NaSrVSiO6 in No. 216 by r2SCAN → calculated band gap E_g 1.12 eV